Calculated properties

ZnCN2 in R-3m by PET-OMAD-S (machine-learned potential) -> unit cell volume (hexagonal axes, Z = 3) 126.2 Å³, volume per atom 10.52 Å³
BaAs3 in P2_1/c by PBEsol -> unit cell volume 442.5 Å³, number of formula units Z 4, volume per atom 27.66 Å³